First-principles data

DFT-r2SCAN predicts that Ag3IO6 (C2/m) has an energy above hull of 53 meV/atom, a cohesive energy of 2.88 eV/atom, a density of 6.92 g/cm³ and a formation energy with spin-orbit coupling of -0.182 eV/atom. DFT-r2SCAN predicts that LiSr4Si4N8F (P4nc, #104) (600 K) has a cubic forces at classical thermal displacements percent of harmonic of 19, a four phonon percent of heat carrying phonons scattering of 10 and a tunnelling percent of conductivity of 26. r2SCAN+rVV10 gives R-3m Ti8C5(01-15) on Pmc21 AlGaN2(010) [wurtzite (10-10)], fit 2 a shortest distance across of 2.03 Å. DFT-r2SCAN gives wurtzite BeSe (P63mc) a calculated smallest direct gap of 4.594 eV. In the lab, BeSe (zincblende, F-43m) shows a smallest direct gap of 5.5 eV (direct gap at zone centre). DFT-r2SCAN predicts that beta-SrCN2 has a depth of the self-trapped hole's level of 1.14 eV and a hole self-trapping energy of 0.33 eV. r2SCAN with HSE06 band edges predicts that a N antisite on the As site (N_As) in orthorhombic Ca3AsN (at the chemical potential limit most favorable to the defect) has a formation energy with Fermi level at valence band top (charge 0) of 1.35 eV, a formation energy with Fermi level at valence band top (charge -1) of 2.98 eV and a formation energy with Fermi level at valence band top (charge -2) of 4.86 eV. r2SCAN, against HSE06's band edges gives the O interstitial (O_i) in ordered MgGe0.5Si0.5N2 (Pmn21, #31) a defect's acceptor level, above the valence-band top of 2.59 eV and a defect's deepest level, from the nearer band edge of 1.38 eV. r2SCAN+rVV10 with HSE06 band edges predicts that an O vacancy (V_O) in TeO2 (C2/c, #15) (at the chemical potential limit most favorable to the defect) has a formation energy with Fermi level in mid gap of 1.31 eV. DFT-r2SCAN predicts that Rb2Hf3OF12 (R-3m, #166) has a mean phonon frequency (Rb) of 85 cm-1, a mean phonon frequency (Hf) of 173 cm-1, a mean phonon frequency (O) of 523 cm-1 and a mean phonon frequency (F) of 314 cm-1. HSE06+D3(BJ) gives InAl2Se3 (C2/m, #12) (remark: without LO-TO splitting) a highest zone-center phonon of 455 cm-1. r2SCAN+rVV10 gives the (001) surface of PdSiS3 (C2/m, #12) (S-terminated, with Si beneath, from the bulk band edges) a surface electron affinity of 4.8 eV. r2SCAN+rVV10 gives ThNi2(10-11) on a rhombohedral LaAlO3(10-14) substrate a shortest distance across of 2.14 Å and an interface dipole of -0.23 eV.